DFT results

ZrTa$_{2}$Ru$_{3}$ [P4/mmm]; r2SCAN meta-GGA; d ln M/d ln V: -3.85; hydrostatic bulk modulus: 206 GPa
CaScCr$_{2}$O$_{8}$ [I$\bar{4}$m2]; r²SCAN+U; d ln M/d ln V: 0.32; hydrostatic bulk modulus: 125 GPa
La$_{2}$Co$_{2}$Ge$_{2}$C [C2/m]; r2SCAN meta-GGA; d ln M/d ln V: 2.90; hydrostatic bulk modulus: 87.2 GPa
NiPt$_{2}$Cu [P4/mmm]; r2SCAN meta-GGA; d ln M/d ln V: 0.90; hydrostatic bulk modulus: 223 GPa
HfCrB4 [Cmmm]; r2SCAN meta-GGA; d ln M/d ln V: 2.81; hydrostatic bulk modulus: 254 GPa
MnS$_{2}$ [Pnnm]; r2SCAN meta-GGA; d ln M/d ln V: 0.84; hydrostatic bulk modulus: 75.2 GPa; vs observed: MnS2 (hauerite, Pa-3): bulk modulus 76 GPa (static compression)
FeNi$_{7}$ [Fm$\bar{3}$m]; r2SCAN meta-GGA; d ln M/d ln V: 0.53; hydrostatic bulk modulus: 215 GPa
Ca$_{2}$Ir$_{3}$O$_{9}$ [Im$\bar{3}$]; r2SCAN meta-GGA; d ln M/d ln V: 1.98; hydrostatic bulk modulus: 98.9 GPa